Computed values

Compound & Symmetry & Method & Remark & ΔE$_{f}$ [eV atom⁻¹] \\
\hline
BiInF4 & I41/amd & r²SCAN & - & -2.24 \\
spinel Ti$_{2}$CuS$_{4}$ & - & r²SCAN & - & -1.36 \\
LiNbSe3 & R3c & MACE-MPA-0 (machine-learned potential) & - & -0.74 \\
CdTe$_{2}$O$_{5}$ & C2/c, no. 15 & WC & doubtful: it includes the strain energy of another functional's geometry & -1.11 \\